Computed values

According to PET-OMAD-S (machine-learned potential), HfZr3Se8 (space group P-43m) has a volume of the unit cell of 279.5 Å³ and a number of formula units Z of 1.

According to rVV10, ludlockite PbFe4As10O22 (remark: not the ground state) has a unit cell volume of 1121 Å³ and a number of atoms in the cell of 74.

According to PBEsol, Mg2Y3Au3Zn (space group Amm2) has a unit cell volume (18 atoms) of 383.9 Å³ and a volume per atom of 21.33 Å³.

According to r2SCAN, ScFeO3 (space group Amm2) (remark: not the ground state) has a unit cell volume of 128.6 Å³, a number of formula units Z of 2 and a volume per atom of 12.86 Å³.

At the PBEsol level, SrCaCu2 (space group Fm-3m) shows a cell volume V of 372.6 Å³ and a number of atoms in the cell of 16.

At the PBE level, corundum-type Mg4Ta2O9 (space group P-3c1) shows a unit cell volume (Z = 2) of 333.3 Å³ and a volume per atom of 11.11 Å³.

At the PBEsol level, LiAgSn2 (space group P-3m1) shows a cell volume of 91.21 Å³ and a number of formula units Z of 1.

According to LDA, CaCu3Si (space group I4mm) has a unit-cell volume (Z = 2) of 154.0 Å³ and a volume per atom of 15.40 Å³.

According to PBE, Mg2CrWO6 (space group R3) has a cell volume V (hexagonal axes) of 322.2 Å³ and a number of atoms in the cell of 30.

At the MACE-MPA-0 (machine-learned potential) level, KBaBiI6 (space group P312) shows a conventional cell volume of 479.4 Å³ and a number of formula units Z of 1.

According to MACE-MPA-0 (machine-learned potential), Cs2Cu2ZrTe4 (space group C222) has a conventional cell volume (18 atoms) of 645.9 Å³.

According to MACE-MPA-0+D3(BJ) (machine-learned potential), ordered SrZr0.5Ti0.5O3 (space group I4/m) has a volume of the conventional unit cell (20 atoms) of 261.2 Å³.

At the r2SCAN level, YPd2Au3 (space group Imm2) shows a unit cell volume (12 atoms) of 220.9 Å³.

According to r2SCAN, FrInO2 (space group I-42d) has a volume of the conventional unit cell (Z = 4) of 350.2 Å³.

At the LDA level, Ta2NbAu (space group P4/mmm) shows a cell volume V of 67.96 Å³ and a number of formula units Z of 1.

According to PBE, Ti2CGe MAX phase (space group P63/mmc) has a unit-cell volume (8 atoms) of 107.5 Å³.

At the r2SCAN level, Tl3AsSe3 (space group R3m) shows a unit cell volume (hexagonal axes) of 632.7 Å³ and a number of formula units Z of 3.

At the PET-OMAD-S+D3(BJ) (machine-learned potential) level, Hf3PtSe8 (space group C2/m) shows a unit-cell volume of 524.5 Å³ and a number of atoms in the cell of 24.

At the HSE06 level, La3Te4 (space group I-43d) shows a unit-cell volume of 899.1 Å³ and a number of atoms in the cell of 28.

According to r2SCAN, Lu5BiSe4 (space group Immm) has a cell volume (Z = 2) of 472.0 Å³.

According to r²SCAN+D3(BJ), ordered NbZrSe3.5Te0.5 (space group Pm) has a unit cell volume (12 atoms) of 289.7 Å³.

At the PBE level, B2 RuSc (space group Pm-3m) shows a unit cell volume (2 atoms) of 33.16 Å³.

According to r²SCAN+U, Mn3O4F2 (space group Cm) has a cell volume of 375.5 Å³, a number of atoms in the cell of 36 and a volume per atom of 10.43 Å³.

According to r²SCAN+U, Mg2Cr3VO8 (space group R-3m) has a unit cell volume (hexagonal axes) of 439.7 Å³ and a number of atoms in the cell of 42.